Ni4GdB4 (P4_2/n, No. 86); DFT (r2SCAN); density: 7.68 g/cm^3; ΔE vs. competing phases: 62 meV/atom; E_coh: 5.69 eV per atom; N(EF): 0.40 per eV per atom
δ-TiCu (P4/mmm); DFT (PBEsol); density: 6.784 g/cm^3; mean nearest-neighbor separation: 2.664 Å; unit-cell edge length a: 2.664 Å; c-axis length: 3.844 Å; average nearest-neighbor distance at the 12-coordinate Cu site: 2.682 Å [observed: a = 3.14, c = 2.856 Å (δ, L1_0); TiCu (amorphous): density = 6.25 g/cm³]